HSE06+D3 gives C8H26Al2N4 in P-1 a cell volume V (Z = 1) of 330.9 Å³ and a volume per atom of 8.271 Å³.
DFT-r2SCAN predicts that Cd3GeO5 in P21 has a cell volume V of 247.5 Å³, a number of formula units Z of 2 and a volume per atom of 13.75 Å³.
DFT-r2SCAN predicts that B4Fe2V in Immm has a cell volume V (14 atoms) of 111.6 Å³ and a volume per atom of 7.970 Å³.
DFT-r2SCAN gives Y2BiH3 in C2/m a cell volume V of 385.9 Å³ and a number of atoms in the cell of 24.
r2SCAN+rVV10 predicts that Mn3Te6Tl2 in C2/m has a unit cell volume of 646.6 Å³ and a number of atoms in the cell of 22.
DFT (LDA) gives Ti2TaWN2 in P4mm a unit-cell volume of 70.71 Å³ and a number of atoms in the cell of 6.
DFT-PBEsol predicts that CuS2Sc in P3m1 has a unit cell volume (Z = 1) of 70.04 Å³ and a volume per atom of 17.51 Å³.
DFT-r2SCAN gives NiSiSr in P4/nmm a volume of the conventional unit cell (Z = 2) of 142.0 Å³ and a volume per atom of 23.67 Å³.
rev-vdW-DF2 predicts that GeMgO2 in P4mm (remark: doubtful) has a unit cell volume (4 atoms) of 62.85 Å³.
PET-OMAD-S (machine-learned potential) predicts that AsHg2I in R3m has a unit cell volume (hexagonal axes) of 398.0 Å³ and a number of formula units Z of 3.
DFT (LDA) gives B11 AuTi in P4/nmm a unit cell volume of 64.12 Å³ and a number of formula units Z of 2.
DFT-r2SCAN gives BaSrH3NO6 in P-6 a volume of the unit cell (Z = 1) of 145.9 Å³.
r2SCAN+rVV10 predicts that ClGdO5Te2 in P4/mmm has a unit cell volume of 126.6 Å³ and a number of atoms in the cell of 9.
vdW-DF-cx gives GeO3Zn in Amm2 a volume of the conventional unit cell of 142.5 Å³ and a number of formula units Z of 2.
PET-OMAD-S (machine-learned potential) predicts that Al5GaInP7 in R3m has a cell volume (hexagonal axes) of 885.1 Å³, a number of formula units Z of 3 and a volume per atom of 21.07 Å³.
DFT-r2SCAN predicts that CeTcPO in P4/nmm has a unit cell volume (Z = 2) of 131.3 Å³.
DFT-PBE gives Pd4Tm3Zn4 in Immm a cell volume V of 413.8 Å³, a number of formula units Z of 2 and a volume per atom of 18.81 Å³.
DFT-PBEsol predicts that CuMnSc2Si4 in Amm2 has a volume of the conventional unit cell (Z = 2) of 226.8 Å³.
PET-OMAD-S (machine-learned potential) predicts that Cd4PdPtZn2 in Pmm2 has a volume of the unit cell (Z = 1) of 134.1 Å³.
r2SCAN+rVV10 gives AuBr6Cs2Pd in I4/mmm a volume of the unit cell of 604.4 Å³ and a number of formula units Z of 2.
r2SCAN+rVV10 gives ordered Zr0.5Ti0.5Te in P-6m2 a volume of the conventional unit cell (4 atoms) of 90.04 Å³.
DFT-r2SCAN predicts that VAl in P4/mmm has a unit cell volume of 29.52 Å³ and a number of formula units Z of 1.
PET-MAD-S 1.6 (machine-learned potential) predicts that BaCdFP in P4/nmm has a volume of the unit cell of 179.8 Å³ and a number of formula units Z of 2.
MACE-MPA-0 (machine-learned potential) predicts that nitratine (NNaO3) in R-3c has a unit-cell volume (hexagonal axes) of 398.6 Å³, a number of atoms in the cell of 30 and a volume per atom of 13.29 Å³.